Crystal	Space group	Method	Result
Li2Pb2Se3	C2/m	DFT (r2SCAN)	cell volume (14 atoms) 362.8 Å³; volume per atom 25.91 Å³
TaRu4	I4/m	DFT (r2SCAN)	cell volume (10 atoms) 144.8 Å³
cubic ZrC	-	DFT (PBE)	cell volume 104.4 Å³; number of atoms in the cell 8; volume per atom 13.04 Å³
Lu2RuO6	P212121	DFT (r2SCAN)	cell volume 440.3 Å³; number of formula units Z 4
SbSe2	C2/m	HSE06+D3	cell volume (Z = 8) 660.6 Å³; volume per atom 27.52 Å³
Na4Np3VS8	R-3m	DFT (r2SCAN)	cell volume (hexagonal axes) 1078 Å³; number of atoms in the cell 48
SrAg2Zn2	I4/mmm	DFT (PBEsol)	cell volume (10 atoms) 209.4 Å³; volume per atom 20.94 Å³
Hf5B6	Cmmm	DFT (r2SCAN)	cell volume 265.8 Å³; number of formula units Z 2
AuCu5	P-62m	DFT (PBEsol)	cell volume (6 atoms) 74.23 Å³; volume per atom 12.37 Å³
SnO2	P6222	DFT (LDA)	cell volume 195.7 Å³; number of atoms in the cell 9
Rh12Ti3Al	Fmm2	DFT (r2SCAN)	cell volume (Z = 4) 896.2 Å³
Bi15Mg32CrO72	P3	DFT (r2SCAN)	cell volume (Z = 1) 1367 Å³; volume per atom 11.39 Å³
Bi4O3(BO3)2	P21/c	HSEsol	cell volume 795.6 Å³; number of atoms in the cell 60
Cd4TeSe3	P-43m	PET-OMAD-S (machine-learned potential)	cell volume 236.8 Å³; number of formula units Z 1
N2O4	Im-3	r²SCAN+rVV10	cell volume (36 atoms) 609.8 Å³
TiNi3	Pmmn	DFT (r2SCAN)	cell volume 91.88 Å³; number of formula units Z 2
GdHfOs4	F-43m	DFT (r2SCAN)	cell volume 415.4 Å³; number of formula units Z 4
CsYAg8	C2/m	DFT (PBE)	cell volume (20 atoms) 563.5 Å³
La4S2TeSeH4	C2/m	r²SCAN+D3(BJ)-ATM	cell volume (Z = 2) 468.4 Å³
YHf4N6	Cmcm	DFT (r2SCAN)	cell volume 545.6 Å³; number of formula units Z 4; volume per atom 12.40 Å³
Cd2ZnC10N4O8H14Cl4	P-1	DFT (LDA)	cell volume 484.5 Å³; number of atoms in the cell 43; volume per atom 11.27 Å³
Ni2CuAl2	P3m1	EAM (force field)	cell volume 75.13 Å³; number of formula units Z 1
MgZn2O3	P-4m2	BEEF-vdW	cell volume 149.9 Å³; number of formula units Z 2
ZnO	R3m	DFT (LDA)	cell volume (hexagonal axes, 18 atoms) 203.2 Å³
Mg3Au2Zn	Cmmm	SevenNet-l3i5 (machine-learned potential)	cell volume (12 atoms) 216.8 Å³
HgGa4As4S	R3m	PET-OMAD-S (machine-learned potential)	cell volume (hexagonal axes) 694.6 Å³; number of atoms in the cell 30
Na3TlF6	R-3	DFT (r2SCAN)	cell volume (hexagonal axes, 30 atoms) 442.8 Å³
AsTe	Fm-3m	OFR2	cell volume (8 atoms) 200.7 Å³; volume per atom 25.09 Å³
SrSnWO6	P312	hybrid DFT (HSE06)	cell volume (9 atoms) 130.7 Å³
Zr2Cr3Si5	P63/mmc	DFT (r2SCAN)	cell volume 321.4 Å³; number of atoms in the cell 20; volume per atom 16.07 Å³
Hg2AsCl	R3m	DFT (PBEsol)	cell volume (hexagonal axes) 358.1 Å³; number of formula units Z 3; volume per atom 29.84 Å³
TiS	I41md	DFT (r2SCAN)	cell volume 118.4 Å³; number of atoms in the cell 8